Calculated properties

Calculations on AsB4PSb2 (space group R3m) with PET-MAD-S 1.6 (machine-learned potential) yield a lowest q = 0 optical phonon frequency ν_opt (minus sign if imaginary) of 79.88 cm^-1.